Computed values

compound & space group & system & method & remark & result \\
\hline
KH3Cu2P2O8F2 & C2/m & neutral P vacancy, 36-atom cell, from the pure elements & SCAN+rVV10 & doubtful: it includes the strain energy of another functional's geometry & energy of formation 11.20 eV \\
Ti3MoRu2 & P4/mmm & gold at the ruthenium position (Au_{Ru}), 1 of 8 replaced & DFT (PBEsol) & - & density of states within about 0.4 eV of the Fermi energy 0.670 states/eV per atom \\